Within GGA-PBEsol, Tl2BiSbSe4 (C2/m) is found to have a conventional cell volume of 450.0 Å³ and a number of atoms in the cell of 16.
Within GGA-PBEsol, LiPd2Au9 (P-3m1) is found to have a cell volume V of 194.6 Å³ and a number of formula units Z of 1.
YbPtZnGa (Pnma) was studied in r²SCAN, where its conventional cell volume equals 292.8 Å³ and its number of formula units Z equals 4.
Within r²SCAN, Rb4SrNp3O12 (Im-3m) is found to have a volume of the unit cell of 660.8 Å³ and a number of atoms in the cell of 40.